First-principles data

crystal & space group & functional & result \\
\hline
CaCrCoP₂ & I4̄m2 & r²SCAN & unit cell volume (10 atoms) 159.0 Å³ \\
Si₃GeO₈ & Cmmm & MACE-MPA-0+D3(BJ) (machine-learned potential) & unit cell volume 200.3 Å³; number of formula units Z 2 \\
GaSeO & P1 & r²SCAN & unit cell volume 100.6 Å³; number of formula units Z 2 \\
MnSeO₄ & R3̄ & r2SCAN+U+rVV10 & unit cell volume (hexagonal axes) 476.3 Å³; number of formula units Z 6 \\